Simulation summary

Formula & Space group & Theory & Electron mass (in the ab plane) [m_e] & Electron mass (along c) [m_e] \\
\hline
TlAg2GaF6 & R-3 & r2SCAN meta-GGA & 0.80 & 0.82 \\